First-principles data

HSE06 + spin-orbit coupling predicts that conduction-band electrons in BaSr3Sn2 (Pmc2_1, No. 26) has a highest power factor normalised by the relaxation time at 300 K with a Seebeck coefficient of magnitude no less than 100 microvolts per K of 2.5 ×10¹⁰ W/(m K² s) and a highest power factor normalised by the relaxation time at 600 K with a Seebeck coefficient of magnitude no less than 100 microvolts per K of 12 ×10¹⁰ W/(m K² s).

HSE06 + spin-orbit coupling gives conduction-band electrons in MgTe2O5 (Pbcn, No. 60) a highest power factor normalised by the relaxation time at 300 K with a Seebeck coefficient of magnitude no less than 100 microvolts per K of 7.2 ×10¹⁰ W/(m K² s).

HSE06 + spin-orbit coupling gives conduction-band electrons in BiSb3Te6 (R-3m, No. 166) a highest power factor normalised by the relaxation time at 600 K with a Seebeck coefficient of magnitude no less than 100 microvolts per K of 10 ×10¹⁰ W/(m K² s) and a highest power factor normalised by the relaxation time at 900 K with a Seebeck coefficient of magnitude no less than 100 microvolts per K of 13 ×10¹⁰ W/(m K² s).

r2SCAN + spin-orbit coupling gives conduction-band electrons in Sr2Sb2O2Se3 (C2/m, No. 12) (remark: The undoped crystal's own electrons and holes change the coefficient by 10 μV/K or more up to 10¹⁸ per cm³ at 900 K, and the second set's often at heavier doping and lower temperature too. Those values hang on the gap, and on giving electrons and holes the same relaxation time. r2SCAN usually makes a gap too narrow. HSE06 gives these bands a gap of 1.12 eV) a maximum power factor per unit relaxation time (PF/τ) at 300 K of 13 ×10¹⁰ W/(m K² s), a maximum power factor per unit relaxation time (PF/τ) at 600 K of 37 ×10¹⁰ W/(m K² s) and a maximum power factor per unit relaxation time (PF/τ) at 900 K of 59 ×10¹⁰ W/(m K² s).

HSE06 + spin-orbit coupling gives conduction-band electrons in Ca4N2S (Cmcm, No. 63) a highest power factor normalised by the relaxation time at 600 K with a Seebeck coefficient of magnitude no less than 100 microvolts per K of 6.1 ×10¹⁰ W/(m K² s) and a highest power factor normalised by the relaxation time at 900 K with a Seebeck coefficient of magnitude no less than 100 microvolts per K of 12 ×10¹⁰ W/(m K² s).

HSE06 + spin-orbit coupling gives holes in Na2PtO3 (Fddd) a maximum power factor per unit relaxation time (PF/τ) at 300 K of 12 ×10¹⁰ W/(m K² s), a maximum power factor per unit relaxation time (PF/τ) at 600 K of 15 ×10¹⁰ W/(m K² s) and a maximum power factor per unit relaxation time (PF/τ) at 900 K of 14 ×10¹⁰ W/(m K² s).

HSE06 + spin-orbit coupling predicts that conduction-band electrons in BaYCuTeSe2 (Cmcm, No. 63) has a maximum power factor per unit relaxation time (PF/τ) at 300 K of 3.8 ×10¹⁰ W/(m K² s), a maximum power factor per unit relaxation time (PF/τ) at 600 K of 10 ×10¹⁰ W/(m K² s) and a maximum power factor per unit relaxation time (PF/τ) at 900 K of 18 ×10¹⁰ W/(m K² s).

r2SCAN + spin-orbit coupling predicts that electrons in Ba2ZnUO6 (Fm-3m) (remark: The undoped crystal's own electrons and holes change the coefficient by 10 μV/K or more up to 10¹⁹ per cm³ at 900 K, and the second set's often at heavier doping and lower temperature too. Those values, of which some even have their sign reversed, hang on the gap, and on giving electrons and holes the same relaxation time. r2SCAN usually makes a gap too narrow. HSE06 gives these bands a gap of 3.27 eV; The electrons are so heavy that they may hop rather than move in bands, which the calculation assumes) has a maximum power factor per unit relaxation time (PF/τ) at 300 K of 0.16 ×10¹⁰ W/(m K² s), a maximum power factor per unit relaxation time (PF/τ) at 600 K of 0.081 ×10¹⁰ W/(m K² s) and a maximum power factor per unit relaxation time (PF/τ) at 900 K of 0.054 ×10¹⁰ W/(m K² s).

r2SCAN + spin-orbit coupling predicts that hole carriers in Mg2SiO4 (Cmc2_1, No. 36) has a maximum power factor per unit relaxation time (PF/τ) at 300 K of 25 ×10¹⁰ W/(m K² s), a maximum power factor per unit relaxation time (PF/τ) at 600 K of 37 ×10¹⁰ W/(m K² s) and a maximum power factor per unit relaxation time (PF/τ) at 900 K of 43 ×10¹⁰ W/(m K² s).

r2SCAN + spin-orbit coupling predicts that conduction-band electrons in alpha-quartz BeF2 (P3_121, No. 152) has a maximum power factor per unit relaxation time (PF/τ) at 300 K of 3.4 ×10¹⁰ W/(m K² s), a maximum power factor per unit relaxation time (PF/τ) at 600 K of 9.5 ×10¹⁰ W/(m K² s) and a maximum power factor per unit relaxation time (PF/τ) at 900 K of 17 ×10¹⁰ W/(m K² s).

HSE06 + spin-orbit coupling gives electrons in In5SnSb3Te (P1) a maximum power factor per unit relaxation time (PF/τ) at 300 K of 0.51 ×10¹⁰ W/(m K² s), a maximum power factor per unit relaxation time (PF/τ) at 600 K of 1.9 ×10¹⁰ W/(m K² s) and a maximum power factor per unit relaxation time (PF/τ) at 900 K of 7.0 ×10¹⁰ W/(m K² s).

r2SCAN + spin-orbit coupling predicts that conduction-band electrons in CaAl2Si2-type BaCd2As2 (remark: The undoped crystal's own electrons and holes change the coefficient by 10 μV/K or more up to 10¹⁸ per cm³ at 900 K, and the second set's often at heavier doping and lower temperature too. Those values hang on the gap, and on giving electrons and holes the same relaxation time. r2SCAN usually makes a gap too narrow. HSE06 gives these bands a gap of 0.88 eV) has a highest power factor normalised by the relaxation time at 600 K with a Seebeck coefficient of magnitude no less than 100 microvolts per K of 14 ×10¹⁰ W/(m K² s) and a highest power factor normalised by the relaxation time at 900 K with a Seebeck coefficient of magnitude no less than 100 microvolts per K of 22 ×10¹⁰ W/(m K² s).

r2SCAN + spin-orbit coupling predicts that conduction-band electrons in Zn5In2S8 (I-4m2, No. 119) has a maximum power factor per unit relaxation time (PF/τ) at 300 K of 1.8 ×10¹⁰ W/(m K² s), a maximum power factor per unit relaxation time (PF/τ) at 600 K of 4.9 ×10¹⁰ W/(m K² s) and a maximum power factor per unit relaxation time (PF/τ) at 900 K of 10 ×10¹⁰ W/(m K² s).

HSE06 + spin-orbit coupling gives conduction-band electrons in Y2CH2 (P-3m1, No. 164) a maximum power factor per unit relaxation time (PF/τ) at 300 K of 7.2 ×10¹⁰ W/(m K² s), a maximum power factor per unit relaxation time (PF/τ) at 600 K of 26 ×10¹⁰ W/(m K² s) and a maximum power factor per unit relaxation time (PF/τ) at 900 K of 47 ×10¹⁰ W/(m K² s).

HSE06 + spin-orbit coupling predicts that conduction-band electrons in Sr2Mg(BO3)2 (C2/m, No. 12) has a highest power factor normalised by the relaxation time at 600 K with a Seebeck coefficient of magnitude no less than 100 microvolts per K of 8.8 ×10¹⁰ W/(m K² s) and a highest power factor normalised by the relaxation time at 900 K with a Seebeck coefficient of magnitude no less than 100 microvolts per K of 22 ×10¹⁰ W/(m K² s).

r2SCAN + spin-orbit coupling gives conduction-band electrons in SrMg(SO4)2 (R-3, No. 148) a maximum power factor per unit relaxation time (PF/τ) at 300 K of 2.9 ×10¹⁰ W/(m K² s), a maximum power factor per unit relaxation time (PF/τ) at 600 K of 10 ×10¹⁰ W/(m K² s) and a maximum power factor per unit relaxation time (PF/τ) at 900 K of 23 ×10¹⁰ W/(m K² s).

r2SCAN + spin-orbit coupling predicts that conduction-band electrons in Rb2KRhF6 (Fm-3m, No. 225) has a maximum power factor per unit relaxation time (PF/τ) at 300 K of 15 ×10¹⁰ W/(m K² s), a maximum power factor per unit relaxation time (PF/τ) at 600 K of 17 ×10¹⁰ W/(m K² s) and a maximum power factor per unit relaxation time (PF/τ) at 900 K of 14 ×10¹⁰ W/(m K² s).

r2SCAN + spin-orbit coupling predicts that conduction-band electrons in Tl2Se3 (C2/c, No. 15) (remark: The undoped crystal's own electrons and holes change the coefficient by 10 μV/K or more up to 10¹⁸ per cm³ at 900 K, and the second set's often at heavier doping and lower temperature too. Those values hang on the gap, and on giving electrons and holes the same relaxation time. r2SCAN usually makes a gap too narrow. HSE06 gives these bands a gap of 0.97 eV) has a maximum power factor per unit relaxation time (PF/τ) at 300 K of 12 ×10¹⁰ W/(m K² s), a maximum power factor per unit relaxation time (PF/τ) at 600 K of 37 ×10¹⁰ W/(m K² s) and a maximum power factor per unit relaxation time (PF/τ) at 900 K of 62 ×10¹⁰ W/(m K² s).

HSE06 + spin-orbit coupling predicts that conduction-band electrons in SrCaGe (Pnma, No. 62) has a highest power factor normalised by the relaxation time at 300 K with a Seebeck coefficient of magnitude no less than 100 microvolts per K of 3.3 ×10¹⁰ W/(m K² s) and a highest power factor normalised by the relaxation time at 600 K with a Seebeck coefficient of magnitude no less than 100 microvolts per K of 12 ×10¹⁰ W/(m K² s).

r2SCAN + spin-orbit coupling predicts that electrons in LiH2PO4 (Pna21) has a maximum power factor per unit relaxation time (PF/τ) at 300 K of 3.1 ×10¹⁰ W/(m K² s), a maximum power factor per unit relaxation time (PF/τ) at 600 K of 8.7 ×10¹⁰ W/(m K² s) and a maximum power factor per unit relaxation time (PF/τ) at 900 K of 16 ×10¹⁰ W/(m K² s).

r2SCAN + spin-orbit coupling gives conduction-band electrons in antifluorite Mg2Pb (remark: The undoped crystal's own electrons and holes change the coefficient by 10 μV/K or more up to 10²⁰ per cm³ at 300 K, up to 10²⁰ at 600 K and up to 10²⁰ at 900 K, and the second set's often at heavier doping and lower temperature too. Those values hang on the overlap, and on giving electrons and holes the same relaxation time. r2SCAN can close a real gap. HSE06 gives these bands no gap) a maximum power factor per unit relaxation time (PF/τ) at 300 K of 19 ×10¹⁰ W/(m K² s), a maximum power factor per unit relaxation time (PF/τ) at 600 K of 68 ×10¹⁰ W/(m K² s) and a maximum power factor per unit relaxation time (PF/τ) at 900 K of 130 ×10¹⁰ W/(m K² s).

r2SCAN + spin-orbit coupling predicts that conduction-band electrons in Si2Se (Cmcm, No. 63) (remark: The undoped crystal's own electrons and holes change the coefficient by 10 μV/K or more up to 10¹⁹ per cm³ at 300 K, up to 10¹⁹ at 600 K and up to 10²⁰ at 900 K, and the second set's often at heavier doping and lower temperature too. Those values hang on the gap, and on giving electrons and holes the same relaxation time. r2SCAN usually makes a gap too narrow. HSE06 gives these bands a gap of 0.50 eV) has a maximum power factor per unit relaxation time (PF/τ) at 300 K of 6.9 ×10¹⁰ W/(m K² s), a maximum power factor per unit relaxation time (PF/τ) at 600 K of 17 ×10¹⁰ W/(m K² s) and a maximum power factor per unit relaxation time (PF/τ) at 900 K of 35 ×10¹⁰ W/(m K² s).

HSE06 + spin-orbit coupling predicts that conduction-band electrons in CsAu(NH3) (C2/c, No. 15) has a maximum power factor per unit relaxation time (PF/τ) at 300 K of 12 ×10¹⁰ W/(m K² s), a maximum power factor per unit relaxation time (PF/τ) at 600 K of 25 ×10¹⁰ W/(m K² s) and a maximum power factor per unit relaxation time (PF/τ) at 900 K of 39 ×10¹⁰ W/(m K² s).

HSE06 + spin-orbit coupling gives conduction-band electrons in C10H8CdCl2N2 (Pban, No. 50) (remark: The electrons are so heavy that they may hop rather than move in bands, which the calculation assumes) a maximum power factor per unit relaxation time (PF/τ) at 300 K of 6.5 ×10¹⁰ W/(m K² s), a maximum power factor per unit relaxation time (PF/τ) at 600 K of 9.2 ×10¹⁰ W/(m K² s) and a maximum power factor per unit relaxation time (PF/τ) at 900 K of 10 ×10¹⁰ W/(m K² s).